DFT results

[MS-B86bl] Cr₂FeCo₉N₃ (P3̄m1): unit-cell volume (15 atoms) = 156.8 Å³
[GGA-PBEsol] TiPd₂Sn (I4/mmm): unit-cell volume (Z = 2) = 129.3 Å³
[r²SCAN] Pd₃Au (R3̄m): unit-cell volume (hexagonal axes) = 186.5 Å³, number of formula units Z = 3
[r²SCAN] PdAgAl₂ (Fm3̄m): unit-cell volume (16 atoms) = 240.2 Å³
[r²SCANh] cotunnite-type CaH₂ (Pnma): unit-cell volume = 141.5 Å³, number of atoms in the cell = 12
[SevenNet-l3i5 (machine-learned potential)] YAlO₂S (P4mm): unit-cell volume (Z = 1) = 73.67 Å³
[PET-MAD-S 1.6 (machine-learned potential)] SiSn (F4̄3m): unit-cell volume (8 atoms) = 219.1 Å³, volume per atom = 27.39 Å³
[r²SCAN+rVV10] Fe₂IrGa (F4̄3m): unit-cell volume (Z = 4) = 205.1 Å³